Crystal & Symmetry & Case & Functional & Density of states within about 0.2 eV of the Fermi level [states/eV per atom] & Shear modulus (Hill average) [GPa] & Young's modulus (Hill average) [GPa] & Elastic constant C11 [GPa] & Elastic constant C12 [GPa] & Elastic constant C13 [GPa] \\
\hline
YRu2NiGa4 & No. 166 & at the lattice parameters of YCo2NiGa4 & DFT-r2SCAN & 0.453 & 66.93 & 178.0 & 325.7 & 151.0 & 130.0 \\